Computed values

Crystal, Symmetry, System, Functional, Result
Be4FH7, Pmn21, -, r2SCAN, calculated lowest direct bandgap 6.50 eV
Au2LuO6Sc, P2/m, "biaxially strained by +4.5% in the (100) plane, cell otherwise fixed", r2SCAN, energy relative to the unstrained structure 62.61 meV/atom; half-trace of the in-plane stress tensor (compression negative) 15.00 GPa
Ca8ZnCo3Si8O28, P-4, -, r²SCAN+U, magnetization M 0.1 μ_B/atom
As2K6Pd, R-3m, -, HSE06, calculated bandgap 0.5 eV
Cr3Ga2Mn, P4mm, -, HSE06, calculated bandgap 0.0 eV
Al5Fe2Hf, I4/mmm, -, r2SCAN, reflectance at a wavelength of 450 nm 49 %; reflectance at a wavelength of 550 nm 54 %; reflectance at a wavelength of 633 nm 55 %; reflectance at a wavelength of 650 nm 55 %
MgZn2, C2/c, "(001)-oriented surface, slab thickness = 4.8 Å", LDA, DOS within ~0.2 eV of EF 0.438 states/eV per atom
tetragonal BaSrTi2O6 (100) [perovskite (110)]/cubic Rb3AuO (110) interface, -, -, r²SCAN+rVV10, work of separation W_sep 0.44 J/m²; d_min (film–substrate) 2.84 angstrom; interface dipole barrier 2.55 eV